DFT-r2SCAN predicts that Mn4Ni2Cu2N (space group No. 139) has a net moment per formula unit of 0.58 μB.
DFT-r2SCAN gives Ba2CePdO6 (space group No. 225) a net moment per formula unit of 0.00 μB.
PBEsol+SOC predicts that Gd6TaO12 (space group No. 148) (remark: another spin order may be lower) has a net moment per formula unit of 40.73 μB.
r²SCAN+rVV10 gives ReCl6 (space group No. 162) (remark: another spin order may be lower) a net moment per formula unit of 1.00 μB.
DFT-r2SCAN predicts that Sr3Ce3NpN8 (space group No. 166) has a net moment per formula unit of 0.00 μB.
r²SCAN+U+rVV10 predicts that CrSnSeO4 (space group No. 2) has a net moment per formula unit of 0.00 μB.
DFT-r2SCAN gives Li5Mn7O12 (space group No. 5) (remark: another spin order may be lower) a net moment per formula unit of 30.0 μB.
optPBE-vdW predicts that NdNiO2 (space group P4/mmm) (remark: other calculations of this phase find no net moment) has a net moment per formula unit of 3.38 μB.
DFT-HSE06 gives Na2MoF5 (space group No. 123) (remark: not the ground state) a net moment per formula unit of 3.00 μB.
r²SCAN+U gives Li2NiMn2O6 (space group Cmce) a net moment per formula unit of 0.00 μB.
DFT-r2SCAN gives Cu3As (space group No. 220) a net moment per formula unit of 0.00 μB.
r²SCAN+rVV10 gives LiSrP (space group No. 187) a net moment per formula unit of 0.00 μB.